DFT results

## Li2Cu2SeTe in P-6m2
DFT (r2SCAN) results
unit-cell volume: 111.4 Å³
number of formula units Z: 1